First-principles data

Compound; Symmetry; Method; Remark; Result
ZnBaOS; P3m1; r2SCAN+D3(BJ)-ATM; -; volume of the conventional unit cell (Z = 1) 84.75 Å³
orthorhombic InLaO₃; -; GGA-PBEsol; -; volume of the conventional unit cell (Z = 4) 278.7 Å³
ZrTl₂F₆; P3̄m1; r²SCAN; -; volume of the conventional unit cell (Z = 1) 155.9 Å³
Th₄RbAs₅; R3̄m; GGA-PBE; -; volume of the conventional unit cell (hexagonal axes, Z = 3) 898.5 Å³
Rb2CdZnBi2; P-6m2; GGA-PBEsol; -; "volume of the conventional unit cell 223.8 Å³; number of formula units Z 1; volume per atom 37.30 Å³"
MoBiCaNaO₆; P2₁; r²SCAN; -; volume of the conventional unit cell (20 atoms) 259.8 Å³
CeHI₂; R3m; rVV10; -; volume of the conventional unit cell (hexagonal axes, Z = 3) 351.5 Å³
LiYP2S6; P-31c; r2SCAN+D4; -; volume of the conventional unit cell (Z = 2) 446.2 Å³
Hg11TcTe4S8; P1; r2SCAN+rVV10; -; "volume of the conventional unit cell (Z = 1) 675.6 Å³; volume per atom 28.15 Å³"
RbPO2F2; Pnma; r²SCAN; -; "volume of the conventional unit cell (Z = 4) 402.5 Å³; volume per atom 16.77 Å³"
Ba4Co; Pm-3m; r²SCAN; -; volume of the conventional unit cell (Z = 1) 240.4 Å³
Ni₄YGe; Cmmm; LDA; -; "volume of the conventional unit cell 156.6 Å³; number of atoms in the cell 12"
NpSr₂Tl₃S₆; C2/m; r2SCAN+rVV10; -; volume of the conventional unit cell (Z = 2) 662.6 Å³
CaSrTe₄; P4/nbm; HSE; -; "volume of the conventional unit cell 397.1 Å³; number of formula units Z 2"
Cu₄Ni₄Rh; I4/mmm; PET-OMat-S (machine-learned potential); -; "volume of the conventional unit cell 208.7 Å³; number of formula units Z 2; volume per atom 11.60 Å³"
Al₆WTi; C2/m; EAM (force field); doubtful: it relaxed to a cell whose proportions differ from the given one's by over 8%; "volume of the conventional unit cell 269.2 Å³; number of atoms in the cell 16"
Ni₃Co₃W₂; R32; GGA-PBEsol; -; "volume of the conventional unit cell (hexagonal axes, 24 atoms) 276.8 Å³; volume per atom 11.53 Å³"
MoW3; Ama2; PBE+SOC; -; "volume of the conventional unit cell 258.8 Å³; number of atoms in the cell 16"
Cr₂TiHf₃Si₄; Amm2; HSE; -; volume of the conventional unit cell (20 atoms) 308.6 Å³
In₂ZnTe₂O₁₀; P4₂/mnm; HSE06+D3; -; volume of the conventional unit cell (30 atoms) 348.0 Å³
TiNbO₄; P4/mmm; MACE-MPA-0 (machine-learned potential); -; "volume of the conventional unit cell 61.20 Å³; number of atoms in the cell 6"
Tl2MgFCl3; Immm; HSE; -; volume of the conventional unit cell (14 atoms) 347.9 Å³
In3PAs2; P3m1; LDA; -; "volume of the conventional unit cell (12 atoms) 320.7 Å³; volume per atom 26.72 Å³"
SnNiS; Pca2₁; r²SCAN; -; "volume of the conventional unit cell 204.4 Å³; number of formula units Z 4"
InCuSeS; Cc; PET-OMat-S (machine-learned potential); -; "volume of the conventional unit cell (16 atoms) 375.3 Å³; volume per atom 23.46 Å³"
PdIrNb; Cmcm; r²SCAN; -; "volume of the conventional unit cell 187.2 Å³; number of formula units Z 4; volume per atom 15.60 Å³"
Ru₂SrS₄O₂; C2; GGA-PBEsol; -; "volume of the conventional unit cell 327.1 Å³; number of atoms in the cell 18"
Ba2MnTaO6; C2/c; r2SCAN+U; -; "volume of the conventional unit cell 537.2 Å³; number of atoms in the cell 40"
inverse Heusler Fe2CoSi; F-43m; r²SCAN; -; "volume of the conventional unit cell (Z = 4) 172.5 Å³; volume per atom 10.78 Å³"
GeCOF₆; P1; rev-vdW-DF2; -; "volume of the conventional unit cell 137.9 Å³; number of atoms in the cell 9"
Fe₃Mn₃HfSi₅Ge; P1; PET-OMat-S (machine-learned potential); not the ground state; "volume of the conventional unit cell 165.7 Å³; number of formula units Z 1"
AgCu₃Ni₂; Amm2; MACE-MPA-0 (machine-learned potential); -; "volume of the conventional unit cell 151.4 Å³; number of formula units Z 2"